Simulation summary

Y3Ru [Pnma] by PET-MAD-S 1.6 (machine-learned potential) -> unit cell volume (Z = 4) 431.0 Å³
Cu2Zn3Sb4O16 [P1] by r2SCAN+U -> cell volume (Z = 1) 313.2 Å³
Ir6Cd3Al2Ga [Cmmm] by PET-OMat-S (machine-learned potential) -> volume of the conventional unit cell (Z = 2) 371.8 Å³
Mg3MnN2O [P4/mmm] by rVV10 -> unit cell volume 77.47 Å³, number of atoms in the cell 7